Simulation summary

Compound, Symmetry, Functional, Result
tetragonal PdLi3, I4/mmm, r²SCAN, volume of the conventional unit cell 116.3 Å³; number of atoms in the cell 8; volume per atom 14.54 Å³
monoclinic TiTl2S3, P2_1/m, r²SCAN+rVV10, conventional cell volume (Z = 2) 278.8 Å³; volume per atom 23.23 Å³